Formula; Space group; Case; Method; Remark; Result
potassium chromium selenide (KCr2Se4); No. 10; -; r2SCAN+rVV10; -; volume 25.1 Å³/atom
Sr-In-Ga compound Sr3In4Ga2; No. 12; -; r2SCAN; -; "nearest neighbours (In–Ga) 2.74 Å; nearest neighbours (Sr–Ga) 3.37 Å; nearest neighbours (Sr–In) 3.38 Å"
U2Ti3Si4; P21/c; -; r2SCAN; -; net magnetic moment 0.05 μB/atom
calcium hafnium nitride (CaHfN2); No. 166; -; r2SCAN; -; volume 13.0 Å³/atom
C6H10Br2HgN2S4; No. 2; -; r2SCAN+rVV10; -; "energy above hull 176 meV/atom; cohesive energy 3.97 eV/atom; density 2.90 g/cm³; formation energy with spin-orbit coupling -0.158 eV/atom"
manganese palladium phosphide (Mn3Pd20P6); No. 225; -; r2SCAN; -; "mean on site force constant (Mn) 46 N/m; mean on site force constant (Pd) 124 N/m; mean on site force constant (P) 181 N/m"
magnesium zirconium nitride (MgZrN2); No. 141; -; a model fitted to full electron-phonon transport (PBEsol, on bands fitted to HSE06's, with spin-orbit coupling); -; best power factor with holes, as a mean over directions, by a model fitted to full matrix elements 19 μW/(cm K²)
barium zinc tin oxide (BaZn3Sn4O12); No. 204; Dy_Ba center; HSE06; 4f levels left out; "transition level above valence band (+1/0) 2.95 eV; transition level below conduction band (+1/0) 0.00 eV"
niobium nickel arsenide (NbNi9As2); No. 123; -; r2SCAN; -; "absorption of a small sphere in water (400 to 700 nm) 12 μm²/μm³; absorption of a small sphere in water (700 to 1350 nm) 2.9 μm²/μm³"
Sn6SiC; No. 156; biaxial ε∥ = +1.5%, (0001) plane; PBEsol; -; volume 28.4 Å³/atom
NiSi/Si(111) contact, with interfacial Ag; -; -; r2SCAN; -; interface energy 1.30 J/m²
yttrium silver scandium oxide (YAg2ScO4); No. 164; -; r2SCAN; -; "electrons per atom (filled shells, Ag 4d) 9.7; band centre from the valence band top (filled shells, Ag 4d) -2.65 eV; electrons per atom (filled shells, Y 4d) 1.2; band centre from the valence band top (filled shells, Y 4d) -3.04 eV; electrons per atom (filled shells, Sc 3d) 1.2; band centre from the valence band top (filled shells, Sc 3d) -3.02 eV"
MgAu2SiS2Se2; No. 5; -; PBEsol; -; "density 6.219 g/cm³; mean distance to the nearest neighbour 2.296 Å; lattice constant a 12.53 Å; lattice constant b 6.137 Å; lattice constant c 5.043 Å; β of the conventional cell 113.1 °"
GaSiTe3; No. 12; -; r2SCAN+rVV10; elastically unstable; "elastic constant (C44) -17.8 GPa; elastic constant (C55) 6.9 GPa; elastic constant (C66) 5.6 GPa; elastic constant (C15) 2.4 GPa; elastic constant (C25) -0.2 GPa; elastic constant (C35) -4.4 GPa"
Th-Ru-Sn compound Th6RuSn2; No. 189; 119Sn Mössbauer spectrum; r2SCAN; -; "isomer shift against CaSnO3 or SnO2 (Sn) 1.86 mm/s; quadrupole splitting (Sn) -0.34 mm/s; field gradient Vzz (Sn) 4.11 ×10²¹ V/m²; field gradient's asymmetry (Sn) 0.00"
Y6As3TeS2; No. 12; neutral V_As center (site 2 of 2), 36-atom cell, chemical potentials of the pure elements; PBEsol; doubtful: it relaxed to a cell whose proportions differ from the given one's by over 8%; formation energy 3.67 eV